[SevenNet-0 (machine-learned potential)] Mn-Rh-Co compound Mn2RhCo (space group Fm-3m, #225): volume of the unit cell = 212.1 Å³, number of atoms in the cell = 16
[r2SCAN meta-GGA] Zr6FeSb2 (zirconium iron antimonide) (space group P-62m, #189): volume of the unit cell = 193.6 Å³, number of atoms in the cell = 9
[r2SCAN meta-GGA] CeTbEr2N4 (cerium terbium erbium nitride) (space group P2/m, #10): volume of the unit cell (Z = 1) = 118.2 Å³
[DFT-LDA] anatase-type SnO2: volume of the unit cell (Z = 4) = 166.5 Å³
[r2SCAN meta-GGA] Nb-Mo-Co compound NbMoCo2 (space group Cmmm, #65): volume of the unit cell = 105.7 Å³, number of atoms in the cell = 8, volume per atom = 13.21 Å³
[HSE06 hybrid DFT] Mn3SeS2 (space group Cmcm, #63): volume of the unit cell (24 atoms) = 442.3 Å³
[HISS+SOC] CsSiS3 (space group P-1, #2) (remark: doubtful: the cell's symmetry or starting geometry may have kept it from a lower structure): volume of the unit cell = 280.3 Å³, number of atoms in the cell = 10
[rev-vdW-DF2] wurtzite CdO: volume of the unit cell (Z = 2) = 66.75 Å³, volume per atom = 16.69 Å³
[HSE06 hybrid DFT] Fe3NiCo2 (space group Cmmm) (remark: doubtful: the cell isn't fully relaxed): volume of the unit cell (12 atoms) = 143.4 Å³
[r2SCAN+rVV10] Ca3MoO6 (space group R3): volume of the unit cell (hexagonal axes) = 393.6 Å³, number of atoms in the cell = 30
[DFT (PBEsol)] PdNi3Ge2Si2 (space group Pm): volume of the unit cell = 105.6 Å³, number of atoms in the cell = 8, volume per atom = 13.20 Å³
[LAK] W2C (tungsten carbide) (space group P-31m, #162): volume of the unit cell (Z = 3) = 113.8 Å³
[HSE06 hybrid DFT] MgZnS2 (magnesium zinc sulfide) (space group P-4m2, #115): volume of the unit cell = 85.44 Å³, number of formula units Z = 1
[DFT (PBEsol)] SrGe7P10 (space group P1, #1): volume of the unit cell = 378.2 Å³, number of formula units Z = 1
[OFR2] WSi (tungsten silicide) (space group P4/nmm, #129): volume of the unit cell = 55.73 Å³, number of formula units Z = 2
[r2SCAN meta-GGA] Sc2Cu2Al2InSn (space group Cmmm): volume of the unit cell (16 atoms) = 284.4 Å³
[r2SCAN+rVV10] In5Te6 (indium telluride) (space group R-3m, #166): volume of the unit cell (hexagonal axes) = 1007 Å³, number of atoms in the cell = 33, volume per atom = 30.52 Å³
[rev-vdW-DF2] PbGe5C2 (space group P3m1): volume of the unit cell (16 atoms) = 302.5 Å³, volume per atom = 18.91 Å³
[r2SCAN meta-GGA] Li-Sc-Pt compound LiSc2Pt (space group Fm-3m, #225): volume of the unit cell (Z = 4) = 285.8 Å³
[r2SCAN meta-GGA] kesterite Cu2ZnGeS4 (space group I-4): volume of the unit cell (Z = 2) = 297.4 Å³
[r2SCAN meta-GGA] HfW4C5 (hafnium tungsten carbide) (space group R3m, #160): volume of the unit cell (hexagonal axes) = 324.0 Å³, number of atoms in the cell = 30
[PBE+U] SrNiMn3O8 (space group R-3m): volume of the unit cell (hexagonal axes) = 538.6 Å³, number of formula units Z = 3
[rev-vdW-DF2] W2VSnSe8 (tungsten vanadium tin selenide) (space group P3m1, #156): volume of the unit cell (Z = 1) = 263.1 Å³, volume per atom = 21.92 Å³
[r2SCANh] Ga2Al4P3As3 (space group P3m1, #156): volume of the unit cell (Z = 1) = 257.6 Å³, volume per atom = 21.47 Å³
[PET-OMat-S+D3(BJ) (machine-learned potential)] InGa3Te4 (indium gallium telluride) (space group P3m1, #156): volume of the unit cell = 248.6 Å³, number of formula units Z = 1
[r2SCAN+rVV10] Y2PtI2 (yttrium platinum iodide) (space group P-3m1, #164): volume of the unit cell = 157.2 Å³, number of formula units Z = 1
[GFN1-xTB (tight binding)] Ag (space group Fm-3m): volume of the unit cell (4 atoms) = 75.62 Å³, volume per atom = 18.91 Å³
[r2SCAN meta-GGA] Ni6GeSb (space group P-6m2, #187): volume of the unit cell = 94.56 Å³, number of formula units Z = 1
[DFT (PBEsol)] TiAl3N4 (titanium aluminum nitride) (space group P-43m, #215): volume of the unit cell = 87.22 Å³, number of formula units Z = 1
[DFT (PBEsol)] MnP (manganese phosphide) (space group Pnma, #62): volume of the unit cell = 89.04 Å³, number of atoms in the cell = 8
[MACE-MPA-0 (machine-learned potential)] famatinite Cu3SbS4: volume of the unit cell = 319.0 Å³, number of formula units Z = 2
[DFT (PBEsol)] CsCuZrS3 (space group Cmcm): volume of the unit cell = 552.7 Å³, number of formula units Z = 4, volume per atom = 23.03 Å³